1. Sc3Pt3Al2 (space group P6_3/mcm, #193): r2SCAN meta-GGA electrons per atom (filled shells, Sc 3d) 1.8, band centre from the Fermi level (filled shells, Sc 3d) -2.43 eV, electrons per atom (filled shells, Pt 5d) 9.0, band centre from the Fermi level (filled shells, Pt 5d) -3.94 eV, electrons per atom (filled shells, Al 3p) 2.4, band centre from the Fermi level (filled shells, Al 3p) -3.90 eV